DFT results

Q: What does r2SCAN give for Y3Mg2Au3Cd (Amm2)?
A: The field gradient Vzz (Mg) is 0.36 ×10²¹ V/m², the field gradient's asymmetry (Mg) is 0.25, the quadrupole coupling size (Mg) is 1.72 MHz, the highest NQR line (Mg) is 0.509 MHz, the field gradient Vzz (Cd) is 3.20 ×10²¹ V/m² and the field gradient's asymmetry (Cd) is 0.20.

Q: What does HSE06 give for Mg3MnNi3O8 (R-3m)?
A: The theoretical least direct gap is 4.00 eV.